Computed values

CuKPRb(101) slab in No. 62; r²SCAN+rVV10; surface EA (semi-local DFT) 0.74 eV; surface ionization energy (IE) calculated with a semilocal XC functional 1.91 eV